First-principles data

In(TeO$_3$)F (P2$_1$/c, monoclinic), holes by HSE06 with spin–orbit coupling → Seebeck coefficient at 900 K (doping 1e+18 per cm³) 801 μV/K, Seebeck coefficient at 900 K (doping 1e+19 per cm³) 602 μV/K, Seebeck coefficient at 900 K (doping 1e+20 per cm³) 404 μV/K, Seebeck coefficient at 900 K (doping 1e+21 per cm³) 212 μV/K
ordered Sn$_{0.25}$Ge$_{0.75}$O$_2$ (Immm, orthorhombic), electron transport by r²SCAN with spin–orbit coupling → Seebeck coefficient at 900 K (doping 1e+18 per cm³) -458 μV/K, Seebeck coefficient at 900 K (doping 1e+19 per cm³) -265 μV/K, Seebeck coefficient at 900 K (doping 1e+20 per cm³) -102 μV/K
SrGeF$_6$ (R-3, rhombohedral), electron transport by r²SCAN with spin–orbit coupling → Seebeck coefficient at 900 K (doping 1e+18 per cm³) -578 μV/K, Seebeck coefficient at 900 K (doping 1e+19 per cm³) -381 μV/K, Seebeck coefficient at 900 K (doping 1e+20 per cm³) -193 μV/K, Seebeck coefficient at 900 K (doping 1e+21 per cm³) -58 μV/K
vacancy-ordered double perovskite Cs$_2$TeBr$_6$ (Fm-3m, cubic), electron transport by HSE06 with spin–orbit coupling → Seebeck coefficient at 900 K (doping 1e+18 per cm³) -650 μV/K, Seebeck coefficient at 900 K (doping 1e+19 per cm³) -452 μV/K, Seebeck coefficient at 900 K (doping 1e+20 per cm³) -257 μV/K, Seebeck coefficient at 900 K (doping 1e+21 per cm³) -80 μV/K
BaZnAsF (P4/nmm, tetragonal), electron transport by HSE06 with spin–orbit coupling → Seebeck coefficient at 900 K (doping 1e+18 per cm³) -479 μV/K, Seebeck coefficient at 900 K (doping 1e+19 per cm³) -308 μV/K, Seebeck coefficient at 900 K (doping 1e+20 per cm³) -122 μV/K
Bi$_2$(SO$_4$)$_3$ (C2/c, monoclinic), electron transport by r²SCAN with spin–orbit coupling (remark: The electrons are so heavy that they may hop rather than move in bands, which the calculation assumes) → Seebeck coefficient at 900 K (doping 1e+18 per cm³) -802 μV/K, Seebeck coefficient at 900 K (doping 1e+19 per cm³) -603 μV/K, Seebeck coefficient at 900 K (doping 1e+20 per cm³) -405 μV/K, Seebeck coefficient at 900 K (doping 1e+21 per cm³) -207 μV/K
KAsOF$_4$ (P2$_1$/c, monoclinic), electron transport by HSE06 with spin–orbit coupling → Seebeck coefficient at 900 K (doping 1e+18 per cm³) -602 μV/K, Seebeck coefficient at 900 K (doping 1e+19 per cm³) -405 μV/K, Seebeck coefficient at 900 K (doping 1e+20 per cm³) -213 μV/K, Seebeck coefficient at 900 K (doping 1e+21 per cm³) -63 μV/K
Lu2MgGe2 (P4/mbm), holes by HSE06 with spin–orbit coupling → Seebeck coefficient at 900 K (doping 1e+18 per cm³) 7 μV/K, Seebeck coefficient at 900 K (doping 1e+19 per cm³) 7 μV/K, Seebeck coefficient at 900 K (doping 1e+20 per cm³) 7 μV/K, Seebeck coefficient at 900 K (doping 1e+21 per cm³) 6 μV/K
monoclinic Cu$_2$GeS$_3$, electron transport by r²SCAN with spin–orbit coupling (remark: The undoped crystal's own electrons and holes change the coefficient by 10 μV/K or more up to 10¹⁸ per cm³ at 600 K and up to 10¹⁹ at 900 K, and the second set's often at heavier doping and lower temperature too. Those values hang on the gap, and on giving electrons and holes the same relaxation time. r2SCAN usually makes a gap too narrow. HSE06 gives these bands a gap of 1.20 eV) → Seebeck coefficient at 900 K (doping 1e+18 per cm³) -126 μV/K, Seebeck coefficient at 900 K (doping 1e+19 per cm³) -238 μV/K, Seebeck coefficient at 900 K (doping 1e+20 per cm³) -201 μV/K, Seebeck coefficient at 900 K (doping 1e+21 per cm³) -99 μV/K
wurtzite-derived Mg$_2$PN$_3$, electron transport by r²SCAN with spin–orbit coupling → Seebeck coefficient at 900 K (doping 1e+18 per cm³) -572 μV/K, Seebeck coefficient at 900 K (doping 1e+19 per cm³) -378 μV/K, Seebeck coefficient at 900 K (doping 1e+20 per cm³) -217 μV/K, Seebeck coefficient at 900 K (doping 1e+21 per cm³) -122 μV/K
CsB$_3$H$_8$ (Cmcm, orthorhombic), holes by r²SCAN with spin–orbit coupling → Seebeck coefficient at 900 K (doping 1e+18 per cm³) 848 μV/K, Seebeck coefficient at 900 K (doping 1e+19 per cm³) 650 μV/K, Seebeck coefficient at 900 K (doping 1e+20 per cm³) 451 μV/K, Seebeck coefficient at 900 K (doping 1e+21 per cm³) 251 μV/K
WO$_3$ (P4/nmm, tetragonal), electron transport by HSE06 with spin–orbit coupling → Seebeck coefficient at 900 K (doping 1e+18 per cm³) -605 μV/K, Seebeck coefficient at 900 K (doping 1e+19 per cm³) -407 μV/K, Seebeck coefficient at 900 K (doping 1e+20 per cm³) -210 μV/K, Seebeck coefficient at 900 K (doping 1e+21 per cm³) -45 μV/K
Ga$_2$Ti$_2$O$_7$ (P2$_1$/c, monoclinic), electron transport by r²SCAN with spin–orbit coupling → Seebeck coefficient at 900 K (doping 1e+18 per cm³) -813 μV/K, Seebeck coefficient at 900 K (doping 1e+19 per cm³) -615 μV/K, Seebeck coefficient at 900 K (doping 1e+20 per cm³) -416 μV/K, Seebeck coefficient at 900 K (doping 1e+21 per cm³) -216 μV/K
SrO2 (C2/c), electrons by r²SCAN with spin–orbit coupling → Seebeck coefficient at 900 K (doping 1e+18 per cm³) -811 μV/K, Seebeck coefficient at 900 K (doping 1e+19 per cm³) -613 μV/K, Seebeck coefficient at 900 K (doping 1e+20 per cm³) -416 μV/K, Seebeck coefficient at 900 K (doping 1e+21 per cm³) -228 μV/K
BiSiSe3 (R-3), electrons by HSE06 with spin–orbit coupling → Seebeck coefficient at 900 K (doping 1e+18 per cm³) -414 μV/K, Seebeck coefficient at 900 K (doping 1e+19 per cm³) -320 μV/K, Seebeck coefficient at 900 K (doping 1e+20 per cm³) -168 μV/K, Seebeck coefficient at 900 K (doping 1e+21 per cm³) -85 μV/K
Ag$_2$SnSe$_2$S (Cmc2$_1$, orthorhombic), electron transport by HSE06 with spin–orbit coupling → Seebeck coefficient at 900 K (doping 1e+18 per cm³) -359 μV/K, Seebeck coefficient at 900 K (doping 1e+19 per cm³) -194 μV/K, Seebeck coefficient at 900 K (doping 1e+20 per cm³) -70 μV/K
NaCdAs (Pnma, orthorhombic), holes by r²SCAN with spin–orbit coupling (remark: The undoped crystal's own electrons and holes change the coefficient by 10 μV/K or more up to 10¹⁹ per cm³ at 300 K, up to 10¹⁹ at 600 K and up to 10²⁰ at 900 K, and the second set's often at heavier doping and lower temperature too. Those values, of which some even have their sign reversed, hang on the gap, and on giving electrons and holes the same relaxation time. r2SCAN can close a real gap. HSE06 gives these bands a gap of 0.14 eV) → Seebeck coefficient at 900 K (doping 1e+18 per cm³) -77 μV/K, Seebeck coefficient at 900 K (doping 1e+20 per cm³) 228 μV/K, Seebeck coefficient at 900 K (doping 1e+21 per cm³) 116 μV/K
Ba2SmNbO6 (Fm-3m), holes by r²SCAN with spin–orbit coupling → Seebeck coefficient at 900 K (doping 1e+18 per cm³) 882 μV/K, Seebeck coefficient at 900 K (doping 1e+19 per cm³) 684 μV/K, Seebeck coefficient at 900 K (doping 1e+20 per cm³) 486 μV/K, Seebeck coefficient at 900 K (doping 1e+21 per cm³) 289 μV/K
Rb3Sb2Br9 (P-3m1), electrons by r²SCAN with spin–orbit coupling → Seebeck coefficient at 900 K (doping 1e+18 per cm³) -672 μV/K, Seebeck coefficient at 900 K (doping 1e+19 per cm³) -474 μV/K, Seebeck coefficient at 900 K (doping 1e+20 per cm³) -276 μV/K, Seebeck coefficient at 900 K (doping 1e+21 per cm³) -80 μV/K
Sr$_2$CrO$_5$ (C2/m, monoclinic), electron transport by HSE06 with spin–orbit coupling (remark: The electrons are so heavy that they may hop rather than move in bands, which the calculation assumes) → Seebeck coefficient at 900 K (doping 1e+18 per cm³) -869 μV/K, Seebeck coefficient at 900 K (doping 1e+19 per cm³) -670 μV/K, Seebeck coefficient at 900 K (doping 1e+20 per cm³) -472 μV/K, Seebeck coefficient at 900 K (doping 1e+21 per cm³) -272 μV/K
Bi2Ti2O7 (C2/m), electrons by r²SCAN with spin–orbit coupling → Seebeck coefficient at 900 K (doping 1e+18 per cm³) -709 μV/K, Seebeck coefficient at 900 K (doping 1e+19 per cm³) -511 μV/K, Seebeck coefficient at 900 K (doping 1e+20 per cm³) -318 μV/K, Seebeck coefficient at 900 K (doping 1e+21 per cm³) -147 μV/K
Sr$_5$Sn$_2$P$_6$ (Pbam, orthorhombic), holes by r²SCAN with spin–orbit coupling (remark: The undoped crystal's own electrons and holes change the coefficient by 10 μV/K or more up to 10¹⁸ per cm³ at 600 K and up to 10¹⁹ at 900 K, and the second set's often at heavier doping and lower temperature too. Those values hang on the gap, and on giving electrons and holes the same relaxation time. r2SCAN usually makes a gap too narrow. HSE06 gives these bands a gap of 1.02 eV) → Seebeck coefficient at 900 K (doping 1e+19 per cm³) 417 μV/K, Seebeck coefficient at 900 K (doping 1e+20 per cm³) 266 μV/K, Seebeck coefficient at 900 K (doping 1e+21 per cm³) 87 μV/K
ThOS (P4/nmm), electrons by HSE06 with spin–orbit coupling → Seebeck coefficient at 900 K (doping 1e+18 per cm³) -537 μV/K, Seebeck coefficient at 900 K (doping 1e+19 per cm³) -341 μV/K, Seebeck coefficient at 900 K (doping 1e+20 per cm³) -158 μV/K
IrTaO4 (I41md), holes by HSE06 with spin–orbit coupling → Seebeck coefficient at 900 K (doping 1e+18 per cm³) 763 μV/K, Seebeck coefficient at 900 K (doping 1e+19 per cm³) 565 μV/K, Seebeck coefficient at 900 K (doping 1e+20 per cm³) 367 μV/K, Seebeck coefficient at 900 K (doping 1e+21 per cm³) 179 μV/K
Cu$_2$ZnSnS$_4$ (I-4, tetragonal), electron transport by HSE06 with spin–orbit coupling → Seebeck coefficient at 900 K (doping 1e+18 per cm³) -442 μV/K, Seebeck coefficient at 900 K (doping 1e+19 per cm³) -253 μV/K, Seebeck coefficient at 900 K (doping 1e+20 per cm³) -125 μV/K
pyrite-type MgTe$_2$ (Pa-3, cubic), holes by r²SCAN with spin–orbit coupling → Seebeck coefficient at 900 K (doping 1e+18 per cm³) 712 μV/K, Seebeck coefficient at 900 K (doping 1e+19 per cm³) 518 μV/K, Seebeck coefficient at 900 K (doping 1e+20 per cm³) 320 μV/K, Seebeck coefficient at 900 K (doping 1e+21 per cm³) 127 μV/K
Ba$_2$(C$_3$O$_3$N$_3$)(OCN) (P-1, triclinic), electron transport by r²SCAN with spin–orbit coupling → Seebeck coefficient at 900 K (doping 1e+18 per cm³) -717 μV/K, Seebeck coefficient at 900 K (doping 1e+19 per cm³) -518 μV/K, Seebeck coefficient at 900 K (doping 1e+20 per cm³) -320 μV/K, Seebeck coefficient at 900 K (doping 1e+21 per cm³) -122 μV/K
Hf3ZrS8 (R-3m), electrons by r²SCAN with spin–orbit coupling (remark: The undoped crystal's own electrons and holes change the coefficient by 10 μV/K or more up to 10¹⁸ per cm³ at 900 K, and the second set's often at heavier doping and lower temperature too. Those values hang on the gap, and on giving electrons and holes the same relaxation time. r2SCAN usually makes a gap too narrow. HSE06 gives these bands a gap of 1.69 eV) → Seebeck coefficient at 900 K (doping 1e+18 per cm³) -670 μV/K, Seebeck coefficient at 900 K (doping 1e+19 per cm³) -498 μV/K, Seebeck coefficient at 900 K (doping 1e+20 per cm³) -303 μV/K, Seebeck coefficient at 900 K (doping 1e+21 per cm³) -130 μV/K
LiHoGe (P-62m, hexagonal), electron transport by HSE06 → Seebeck coefficient at 900 K (doping 1e+18 per cm³) -26 μV/K, Seebeck coefficient at 900 K (doping 1e+19 per cm³) -29 μV/K, Seebeck coefficient at 900 K (doping 1e+20 per cm³) -51 μV/K, Seebeck coefficient at 900 K (doping 1e+21 per cm³) -37 μV/K
Na$_3$MoO$_3$N (Pmn2$_1$, orthorhombic), electron transport by HSE06 with spin–orbit coupling → Seebeck coefficient at 900 K (doping 1e+18 per cm³) -756 μV/K, Seebeck coefficient at 900 K (doping 1e+19 per cm³) -558 μV/K, Seebeck coefficient at 900 K (doping 1e+20 per cm³) -362 μV/K, Seebeck coefficient at 900 K (doping 1e+21 per cm³) -184 μV/K
HoBi$_2$O$_4$Br (P4/mmm, tetragonal), holes by r²SCAN with spin–orbit coupling → Seebeck coefficient at 900 K (doping 1e+18 per cm³) 748 μV/K, Seebeck coefficient at 900 K (doping 1e+19 per cm³) 550 μV/K, Seebeck coefficient at 900 K (doping 1e+20 per cm³) 354 μV/K, Seebeck coefficient at 900 K (doping 1e+21 per cm³) 171 μV/K
CaCdGe (P-62m, hexagonal), electron transport by r²SCAN with spin–orbit coupling (remark: The undoped crystal's own electrons and holes change the coefficient by 10 μV/K or more up to 10²⁰ per cm³ at 300 K, up to 10²⁰ at 600 K and up to 10²⁰ at 900 K, and the second set's often at heavier doping and lower temperature too. Those values hang on the overlap, and on giving electrons and holes the same relaxation time. r2SCAN can close a real gap. HSE06 gives these bands no gap) → Seebeck coefficient at 900 K (doping 1e+18 per cm³) -80 μV/K, Seebeck coefficient at 900 K (doping 1e+19 per cm³) -83 μV/K, Seebeck coefficient at 900 K (doping 1e+20 per cm³) -106 μV/K, Seebeck coefficient at 900 K (doping 1e+21 per cm³) -103 μV/K